Computed values

When NbW3Se6Te2 in P-6m2 is calculated with PBEsol+DMFT, the electronic specific heat coefficient Cel/T is 19.81 mJ/(mol K²).
When Pt4PdMn3 in Cmmm, #65 is calculated with r2SCAN, the ΔE_hull is 0.0 meV atom⁻¹, the crystal binding energy relative to isolated atoms is 5.19 eV/atom, the DOS at EF is 0.46 per eV per atom, the band-structure Sommerfeld coefficient γ_band is 8.64 mJ/(mol K²), the theoretical density is 14.74 g/cm³ and the SOC-corrected formation energy is -0.605 eV/atom.
When Li2SeO4 in R-3, #148 is calculated with r2SCAN, the vib. entropy (50 K) is 9.8 J/(mol K), the vib. entropy (100 K) is 32.2 J/(mol K), the vib. entropy (200 K) is 79.8 J/(mol K), the vib. entropy (298 K) is 123.2 J/(mol K), the vib. entropy (600 K) is 221.9 J/(mol K) and the vib. entropy (1000 K) is 305.2 J/(mol K).
We ran r2SCAN on Al2Ba3Si2 in Immm, #71 and found that its constant-volume heat capacity at 50 K is 67.2 J/(mol K), its constant-volume heat capacity at 100 K is 117.6 J/(mol K), its constant-volume heat capacity at 200 K is 154.0 J/(mol K), its constant-volume heat capacity at 298 K is 164.5 J/(mol K), its constant-volume heat capacity at 600 K is 172.2 J/(mol K) and its constant-volume heat capacity at 1000 K is 173.6 J/(mol K).